First-principles data

A neutral Sr vacancy (9-fold site) in Sr2LaCoMnO7 in I4mm, #107 (48-atom cell) was studied in PBEsol (remark: doubtful), where its spin polarisation near the Fermi level equals -31.38 % and its net spin moment of the cell equals 16.55 μB.